## magnesium silicide (Mg2Si) (space group Fm-3m), ε_biax = +2% in the (111) plane, all other strains zero
PBEsol results
lowest optical phonon at the zone centre (negative if imaginary): 245.9 cm⁻¹

## RhZn5 (space group Cmmm)
r2SCAN results
permittivity at 633 nm (ε1): -3.4
permittivity at 633 nm (ε2): 14

## Ag4SeO4Te(210) slab (space group P213)
r2SCAN results
surface energy: 0.44 J/m²

## Sc-Ni-In compound ScNi4In (space group F-43m), (111) facet, without spin polarization
r2SCAN results
surface energy: 1.87 J/m²

## Y-Mg-Cu compound Y2Mg3Cu2 (space group C2/m)
r2SCAN results
volume: 21.8 Å³ per atom

## Y-Pd-Cu-Ga compound Y2PdCu3Ga4 (space group P-4m2)
r2SCAN results
energy of formation: -0.57 eV per atom

## V3O5 (space group P2/c), (001) surface
r2SCAN results
surface energy: 1.19 J/m²

## Fm-3m Ni(111) grown on C2/m In2Si2O7(010)
r2SCAN+rVV10 results
remark: this method failed a lab check: work of separation
work of separation: 1.97 J/m²

## beta-ZrSi, Co at the Si position (Co_Si), 1 of 12 replaced
MACE-MPA-0 (machine-learned potential) results
substitution energy: 0.91 eV

## LaAsS(100) slab (space group Pnma)
r2SCAN+rVV10 results
surface energy: 0.69 J/m²

## Cs6IBr5 (space group C2/m)
r2SCAN+rVV10 results
calculated least direct gap: 4.59 eV
calculated band gap with spin-orbit coupling: 4.35 eV

## SrCaS2 (space group P4/mmm), -1.5% biaxial strain in the (001) plane
WC results
calculated band gap: 2.18 eV